First-principles data

* Rb2LiNiCl6 (P-3m1): r2SCAN+U+rVV10 transport spin polarization 100 %
* Rb2CuBr3Cl (Immm): r2SCAN+U+rVV10 transport spin polarization -90 %